r2SCAN meta-GGA predicts that ErRu2Ge2 [I4/mmm] has a cell volume V (10 atoms) of 173.9 Å³.